Simulation summary

Compound, Symmetry, System, experiment, Theory, Remark, Result
SrPd2GeP, I4mm, -, -, HSE, without LO-TO splitting, maximum zone-center phonon frequency (no LO-TO splitting) 272 1/cm
tetragonal BaSc2Pt2, I4/mmm, -, -, r²SCAN, -, width of the photon-energy range with hyperbolic dispersion 0.00 eV; ⟨ε_2^inter⟩ (800–2500 nm) 29
LiHgN, F-43m, -, -, HSE, -, theoretical band gap 0.00 eV
tetragonal Y2MgIr4Ge3, P-4m2, -, -, r²SCAN, -, formation energy from the elements -0.80 eV atom⁻¹
hexagonal MoSe2(0001)/rhombohedral CdCN2(01-12) junction, -, -, -, r2SCAN+rVV10 with HSE06 band edges, -, band offset VBM(MoSe2) − VBM(CdCN2) 0.15 eV; band offset CBM(MoSe2) − CBM(CdCN2) -2.04 eV
monoclinic K2ZrGe2O7, C2/c, Sb_Ge, -, r2SCAN with HSE06 band edges, further charges may be stable, emission FWHM at 300 K for hole capture in charge state -1 0.74 eV
monoclinic CBr3F3Si, C2/m, on the lattice of CCl3F3Si, -, r2SCAN+D3(BJ), -, m_e* 1.32 m_e
AlAsO4, I-4, -, "AlAsO4 (P3121): formation enthalpy -1431.1 kJ/mol, or -2.4721 eV/atom (298.15 K)", r²SCAN, -, formation energy from the elements -2.20 eV atom⁻¹
RbLiBrCl, Cmcm, -, -, r2SCAN with spin–orbit coupling, -, spin splitting ΔE_VB 0.00 meV; valence-band spin-splitting constant 0.00 eV Å; conduction-band spin splitting Δ_c 0.00 meV; conduction-band spin-splitting coefficient α 0.00 eV Å
BeCdSe2, Pmn21, -, -, HISS+SOC, -, lowest Γ-point phonon frequency excluding acoustic modes (imaginary reported as negative) 45.32 1/cm
tetragonal Ca2Rh4GaAs3, P-4m2, -, -, r²SCAN, -, electronic DOS at the Fermi energy 0.43 per eV per atom
Zr7O8N4, P1, -, -, r²SCAN, -, incompressibility 216 GPa
Zn2Sn2SbP3, C2, -, -, r2SCAN+rVV10 and r2SCAN, -, strongest IR peak position 314 1/cm; infrared intensity I_IR of the strongest IR-active phonon 550 km/mol; total integrated IR intensity 2116 km/mol; highest LO frequency of the IR-active modes 347 1/cm
monoclinic Ba3MgSn, P21/c, -, -, r²SCAN, -, magnesium electric field gradient (V_zz) 0.80 ×10²¹ V/m²; η of the EFG at Mg 0.62; magnitude of the Mg quadrupole coupling constant 3.86 MHz; highest ν_NQR(Mg) 1.09 MHz; tin electric field gradient (V_zz) 4.65 ×10²¹ V/m²; η of the EFG at Sn 0.64
tetragonal Co5Si(110) surface, P4/mmm, 3.6 Å film, -, GGA-PBEsol, -, "near-Fermi-level density of states (DOS, window half-width ≈ 0.2 eV) 0.965 states/eV per atom; spin polarization near the Fermi level -48.91 %; highest spin moment of any atom 1.751 Bohr magnetons"
CoPdPt, Cmcm, -, -, r²SCAN, -, ⟨ε_2^inter⟩ (800–2500 nm) 58
Lu2WO6, P2/c, -, -, r2SCAN shifted to the HSE06 gap, -, long-wavelength index of refraction 2.14; optical dielectric constant 4.59; optical constant n at 589 nm 2.19; birefringence Δn at long wavelengths 0.092; double refraction for 589 nm light 0.106; Abbe number 31
monoclinic MoTeS4, P2/m, -, -, rVV10, doubtful: it relaxed to a cell whose proportions differ from the given one's by over 8%, incompressibility 38 GPa
tetragonal Fe5BGe2, I4/mcm, -, -, r²SCAN, -, "elastic constant C13 84.76 GPa; elastic constant C33 284.7 GPa; elastic constant C44 54.53 GPa; highest spin moment of any atom 2.467 Bohr magnetons; Poisson's ratio (Hill) 0.293; speed of sound (longitudinal, polycrystalline) 5.356 km s⁻¹"
HfCuGa, P-6m2, -, -, r²SCAN, -, mean atomic volume 16.1 Å3/atom
tetragonal AgPb4O4Cl, P4/n, -, -, r2SCAN and r2SCAN+rVV10, -, highest LO frequency of the IR-active modes 520 1/cm
In2PaTaO8, Cmmm, -, -, r²SCAN, -, "5s orbital population per In atom (occupied states) 0.5; indium 5s band centre (filled states only, valence band top at zero) -5.01 eV; 5p orbital population per In atom (occupied states) 0.7; indium 5p band centre (filled states only, valence band top at zero) -3.33 eV; 6d orbital population per Pa atom (occupied states) 1.5; protactinium 6d band centre (filled states only, valence band top at zero) -3.38 eV"
BaFe(SeO4)2, P-1, -, -, r2SCAN+U, -, vibrational Helmholtz energy A_vib at 50 K 69 meV/atom; vibrational Helmholtz energy A_vib at 100 K 66 meV/atom; vibrational Helmholtz energy A_vib at 200 K 54 meV/atom; vibrational Helmholtz energy A_vib at 298 K 34 meV/atom; vibrational Helmholtz energy A_vib at 600 K -61 meV/atom; vibrational Helmholtz energy A_vib at 1000 K -242 meV/atom
tetragonal Sc2IrPt, P4/mmm, -, -, r²SCAN, -, "bare plasma frequency ω_pl 5.96 eV; v_F,rms 7.62 ×10⁵ m/s; product of electrical resistivity ρ and carrier mean free path λ 11.1 ×10⁻¹⁶ Ω m²; minimum plasma frequency 5.09 eV; ω_p,max 7.40 eV; resistivity–mean free path product along the best axis 7.62 ×10⁻¹⁶ Ω m²"